Computed values

Q: What does PBEsol on HSE06 bands + SOC give for LiBiS₂ [R3̄m, No. 166]?
A: The isotropic average of the electron mobility at room temperature is 66.99 cm²/(V s), the electron mobility perpendicular to the c axis at room temperature is 89.71 cm²/(V s), the c-axis electron mobility at room temperature is 21.55 cm²/(V s), the electron mobility at room temperature averaged over directions in the strained plane is 89.71 cm²/(V s) and the electron mobility perpendicular to the strained plane at room temperature is 21.55 cm²/(V s).

Task: estimate the PBEsol on HSE06 bands + SOC result for ordered Sn₀.₅Ge₀.₂₅Si₀.₂₅ [P4̄m2, No. 115] ((001) biaxial strain, ε = -0.5%).
Answer: isotropic average of the electron mobility at room temperature 12620 cm²/(V s), electron mobility at room temperature averaged over directions in the strained plane 11790 cm²/(V s), electron mobility perpendicular to the strained plane at room temperature 14260 cm²/(V s), hole mobility μh at room temperature (averaged over directions) 1828 cm²/(V s), mean in-plane hole mobility at room temperature (plane of strain) 1847 cm²/(V s) and component of the hole mobility tensor normal to the strained plane at room temperature 1790 cm²/(V s)